Task: estimate the DFT-PBE result for NiAs-type ZrTe (P63/mmc).
Answer: net magnetisation 0.00 μB per formula unit

Q: What does DFT (LDA) give for Co2Fe7 (P-3m1)?
A: The net magnetic moment per f.u. is 19.98 μB.

Task: estimate the optB88-vdW result for Ni3Co (P4/nmm).
Answer: magnetic moment per formula unit 3.40 μB

Task: estimate the r²SCAN+rVV10 result for iron oxychloride (FeOCl) (P4_2/m).
Answer: magnetic moment 0.00 μB per formula unit

Task: estimate the MS-PBEl result for CuAgCoTi (F-43m) (remark: another spin order may be lower).
Answer: magnetic moment 1.12 μB per formula unit

Task: estimate the DFT-r2SCAN result for GaCo4S8 (F-43m) (remark: the magnetic order is undecided).
Answer: total spin moment 0.97 μB/formula unit

Task: estimate the DFT-r2SCAN result for Ba3Ge4Se (I4/mcm).
Answer: net magnetisation 0.00 μB per formula unit

Task: estimate the r²SCAN+D4 result for Fe4O5 (Cmcm) (remark: in its own antiferromagnetic order).
Answer: net moment 0.00 μB/formula unit

Q: What does r²SCAN+rVV10 give for PaSbTe (I4/mmm)?
A: The net magnetic moment per f.u. is 0.00 μB.

Q: What does DFT-r2SCAN give for PbSnFeLiO6 (R3) (remark: doubtful: the run may have ended in a false, metastable or unconverged electronic or spin state; another spin order may be lower)?
A: The magnetic moment is 1.27 μB/formula unit.

Task: estimate the DFT-PBEsol result for L21 GaMnFe2 (Fm-3m) (remark: not the ground state).
Answer: total magnetic moment 2.05 μB per formula unit

Q: What does r²SCAN+U give for manganese(II) fluoride (MnF2) (P4_2/nmc)?
A: The net magnetic moment is 0.00 μB per formula unit.

Q: What does DFT-r2SCAN give for Cu8Ga7SbO16 (P1)?
A: The magnetic moment per formula unit is 0.00 μB.

Q: What does DFT-PBEsol give for CrTaHfN3 (Imm2) (remark: another spin order may be lower)?
A: The net magnetic moment is 1.87 μB per formula unit.

Task: estimate the r²SCAN0 result for calcium magnesium orthosilicate olivine.
Answer: total magnetic moment per formula unit 0.00 μB

Q: What does DFT (LDA) give for Ag3Co3Fe2 (P4mm) (remark: another spin order may be lower)?
A: The net magnetic moment is 9.84 μB per formula unit.

Q: What does PW91 give for Co3Mn (P4/mmm)?
A: The magnetic moment is 8.00 μB/formula unit.

Task: estimate the r²SCAN+rVV10 result for ZnFe6Ge (P4/mmm) (remark: another spin order may be lower).
Answer: net moment per formula unit 14.66 μB

Task: estimate the DFT-r2SCAN result for Al2Re (Immm).
Answer: total spin moment per formula unit 0.00 μB

Q: What does DFT-r2SCAN give for LaAcNi4P4 (Cmmm)?
A: The magnetic moment per formula unit is 0.00 μB.

Q: What does DFT-r2SCAN give for Mg2AlB6 (P6/mmm)?
A: The total magnetic moment per formula unit is 0.00 μB.

Task: estimate the r²SCAN+rVV10 result for KCu2NbSe4 (Ama2).
Answer: net magnetisation 0.00 μB per formula unit

Q: What does DFT-r2SCAN give for alpha-thorium dicarbide?
A: The magnetic moment is 0.00 μB/formula unit.

Task: estimate the DFT-HSE06 result for hexagonal zinc metatitanate.
Answer: magnetic moment per formula unit 0.00 μB